Simulation summary

Formula, Space group, System, Functional, Remark, Result
CsCl-type RuSi, -, holes, HSE06 + spin-orbit coupling, -, 900 K Seebeck coefficient when doped to 1e+18 carriers per cubic centimeter -14 μV/K; 900 K Seebeck coefficient when doped to 1e+19 carriers per cubic centimeter -14 μV/K; 900 K Seebeck coefficient when doped to 1e+20 carriers per cubic centimeter -14 μV/K; 900 K Seebeck coefficient when doped to 1e+21 carriers per cubic centimeter -10 μV/K
Ga2BP3, "P3m1, No. 156", (0001)-plane biaxial strain: -0.75%, r2SCAN, -, "minimum optical phonon frequency ω_min at the Γ point (imaginary modes negative) 81.13 cm^-1; orientation-averaged phonon thermal conductivity at 300 K 34.58 W m⁻¹ K⁻¹; κ_L (⊥ c, 300 K) 34.15 W m⁻¹ K⁻¹; lattice contribution to the c-axis thermal conductivity at 300 K 35.46 W m⁻¹ K⁻¹; direction-averaged lattice contribution to the thermal conductivity at 300 K with every element isotopically pure 36.63 W m⁻¹ K⁻¹"
Na9CeSi4S12, C2, -, r2SCAN, -, average Bader volume per Na atom 9.5 Å3; average Bader volume per Ce atom 21.0 Å3; average Bader volume per Si atom 8.8 Å3; average Bader volume per S atom 35.5 Å3
Y2S3, "Ia-3, No. 206", -, r2SCAN + spin-orbit coupling, -, spin-orbit splitting energy Δ_0 of the valence band 0.070 eV; spin splitting of the valence band 0.00 meV; spin-splitting coefficient α_VB 0.00 eV Å; energy separation of the spin-split conduction bands 0.00 meV; spin-splitting strength α in the conduction band 0.00 eV Å
Zr3Ru3Ge2Si, P-62m, -, r2SCAN, -, color coordinate L* 77; redness (a*) 2; b* coordinate in CIELAB colour space 0.00; colour coordinate C* (CIELAB) 2
Fr2MnH5, I4mm, -, r2SCAN, -, total magnetic moment per atom 0.0 μB/atom
Ti2Ni2GaSb, I-42d, Ga vacancy, r2SCAN with HSE06 band edges, further charges may be stable, zero-phonon transition energy for hole capture by the q = 0 defect 0.41 eV; reorganisation energy λ for hole capture by a centre of charge 0 0.09 eV; peak emission energy E_em for hole capture at charge 0 (if radiative) 0.32 eV; free-to-bound emission linewidth at 300 K (hole capture in charge state 0) 0.16 eV
Zr3Ba4O10, "I4/mmm, No. 139", "Zr vacancy, Wyckoff position 4e (0, 0, 0.14), at the chemical potential limit most favorable to the defect", r2SCAN with HSE06 band edges, further charges may be stable, defect formation energy at the valence band maximum (q = 0) 5.59 eV; defect formation energy at the valence band maximum (q = -1) 7.09 eV; defect formation energy at the valence band maximum (q = -2) 8.39 eV; defect formation energy at the valence band maximum (q = -3) 9.89 eV; defect formation energy at the valence band maximum (q = -4) 11.77 eV
Ti3Si2, "P4/mbm, No. 127", -, r2SCAN, -, Drude plasma energy ħΩ_p 3.49 eV; √⟨v_F²⟩ 3.10 ×10⁵ m/s; ρ_0λ product 12.9 ×10⁻¹⁶ Ω m²; minimum unscreened plasma frequency 2.99 eV; maximum plasma energy ħω_p 4.31 eV; ρλ along the most favorable axis 8.29 ×10⁻¹⁶ Ω m²
GdSeI, "Pmmn, No. 59", -, r2SCAN+rVV10, -, magnitude of the spin contribution to the gadolinium magnetic moment in the presence of SOC 6.96 Bohr magnetons
Zn2Cu8Ti, "C2/m, No. 12", -, r2SCAN, -, first-neighbor distance r(Cu–Zn) 2.54 Å; nearest-neighbour Cu–Cu distance 2.55 Å; first-neighbor distance r(Ti–Cu) 2.58 Å
Hf2BaAs2, "I4/mmm, No. 139", -, HSE06, -, minimum optical phonon frequency ω_min at the Γ point (imaginary modes negative) 63.90 cm^-1
Re4Mo3W, "C2, No. 5", -, anisotropic Eliashberg theory in r2SCAN, -, anisotropic Migdal–Eliashberg critical temperature T_c calculated with r²SCAN 17.7 K
L12 SnPd3, -, (110)-plane biaxial strain: +3%, HSE06, -, computed band gap E_g 0.0 eV
InYCl4, "C2/c, No. 15", -, r2SCAN+rVV10, -, E_hull 25 meV/atom; cohesion energy 4.17 eV per atom; calculated density 3.30 g/cc
Ca6Si6O19H2, "P-1, No. 2", -, r2SCAN, -, hole effective mass at 2° from the c axis 1.2 m₀; effective mass of holes at 4° to the ac-plane normal 40 m₀